Ti$_{4}$Mo$_{2}$C$_{3}$Sb$_{3}$ in C2/c; r2SCAN; V$_{zz}$(Mo): -1.45 ×10²¹ V/m²; EFG asymmetry (Mo): 0.65; absolute value of the nuclear quadrupole coupling constant of molybdenum: 0.771 MHz; Mo NQR frequency ν$_{NQR}$ (highest line): 0.216 MHz
BiScS$_{3}$ in R3c; r2SCAN; V$_{zz}$(Bi): -3.22 ×10²¹ V/m²; EFG asymmetry (Bi): 0.00; absolute value of the nuclear quadrupole coupling constant of bismuth: 32.8 MHz; Bi NQR frequency ν$_{NQR}$ (highest line): 5.47 MHz; V$_{zz}$(Sc): 0.33 ×10²¹ V/m²; EFG asymmetry (Sc): 0.00